DFT results

formula & space group & method & result \\
\hline
Ca2SnO2S2 & C2/m & r²SCAN shifted to the HSE06 gap & refractive index at long wavelengths 2.18; electronic permittivity 4.77; refractive index at 589 nm 2.26; birefringence at long wavelengths 0.182; birefringence at 589 nm 0.217; Abbe number 20 \\
NaRhTe2 & P-3m1 & r²SCAN+rVV10 shifted to the HSE06 gap & refractive index at long wavelengths 3.86; electronic permittivity 14.9; refractive index at 589 nm 3.65; birefringence at long wavelengths 0.789; birefringence at 589 nm 1.319; onset of direct absorption at 1 per μm 1.13 eV \\
trigonal ScYCF$_{2}$ & P3m1 & r²SCAN shifted to the HSE06 gap & refractive index at long wavelengths 2.51; electronic permittivity 6.31; refractive index at 589 nm 2.94; birefringence at long wavelengths 0.272; birefringence at 589 nm 0.603; onset of direct absorption at 1 per μm 2.32 eV \\
K3Sr2OsO6 & C2/m & r²SCAN shifted to the HSE06 gap & refractive index at long wavelengths 1.91; electronic permittivity 3.64; refractive index at 589 nm 1.97; birefringence at long wavelengths 0.043; birefringence at 589 nm 0.051; Abbe number 16 \\
rhombohedral MgCeBa$_{3}$S$_{6}$ & R-3c & r²SCAN+rVV10 shifted to the HSE06 gap & refractive index at long wavelengths 2.38; electronic permittivity 5.67; refractive index at 589 nm 2.71; birefringence at long wavelengths 0.135; birefringence at 589 nm 0.302; onset of direct absorption at 1 per μm 2.21 eV \\
monoclinic UPbLi$_{2}$Se$_{4}$ & P2/m & r²SCAN shifted to the HSE06 gap & refractive index at long wavelengths 2.67; electronic permittivity 7.11; refractive index at 589 nm 2.95; birefringence at long wavelengths 0.192; birefringence at 589 nm 0.451; onset of direct absorption at 1 per μm 1.96 eV \\
rhombohedral InTmTl$_{2}$Br$_{6}$ & R3 & r²SCAN+rVV10 shifted to the HSE06 gap & refractive index at long wavelengths 2.07; electronic permittivity 4.28; refractive index at 589 nm 2.16; birefringence at long wavelengths 0.063; birefringence at 589 nm 0.064; Abbe number 15 \\
monoclinic MoYN$_{3}$ & P2$_{1}$/m & r²SCAN shifted to the HSE06 gap & refractive index at long wavelengths 2.67; electronic permittivity 7.10; refractive index at 589 nm 2.93; birefringence at long wavelengths 0.186; birefringence at 589 nm 0.274; onset of direct absorption at 1 per μm 2.36 eV \\